DFT results

formula, space group, method, result
IrPaS₄, Cccm, r2SCAN meta-GGA, c-axis hole effective mass 0.65 m_0; hole eff. mass (a direction) 0.86 m_0; hole effective mass along the b axis 4.4 m_0
Li3FeV(P2O7)2, P1, r²SCAN+U, hole eff. mass (a direction) 25 m_0
IrRb₂F₆, P3̄m1, r2SCAN meta-GGA, m_h (∥ ab) 12 m_0
Sn₃SrSe₄, Pm, r²SCAN+rVV10, hole effective mass along the b axis 0.18 m_0; valence-band hole effective mass at an angle of 3° to a 0.19 m_0; hole effective mass at 3° from the c* axis 3.0 m_0
Sr2GeF8, C2/m, r2SCAN meta-GGA, c-axis hole effective mass 1.2 m_0
Au₂Rb₄AsP, Amm2, r²SCAN+rVV10, hole effective mass along the b axis 1.7 m_0; c-axis hole effective mass 1.8 m_0; hole eff. mass (a direction) 2.7 m_0
CoTlKCl₄, P2₁/m, r²SCAN+U+rVV10, valence-band hole effective mass at an angle of 9° to a 2.5 m_0; hole effective mass along the b axis 7.5 m_0; hole effective mass at 9° from the c* axis 13 m_0
V₂PrK₂RbO₈, P3̄m1, r2SCAN meta-GGA, m_h (∥ ab) 4.7 m_0; c-axis hole effective mass 5.1 m_0
AgGaI3Br, P1, r²SCAN+rVV10, m*_h (11° off [111]) 1.1 m_0; m*_h (21° off [111̄]) 1.6 m_0; m*_h (22° off [11̄0]) 2.6 m_0
In₅AtBr₄, C2/m, r²SCAN+rVV10, valence-band hole effective mass at an angle of 10° to a 0.18 m_0; hole effective mass along the b axis 0.25 m_0; hole effective mass at 10° from the c* axis 3.2 m_0
Rb2Pu2O5, P4/mmm, r2SCAN meta-GGA, m_h (∥ ab) 2.2 m_0
C₈H₇Co₂O₆P, Cc, r²SCAN+rVV10, c-axis hole effective mass 2.8 m_0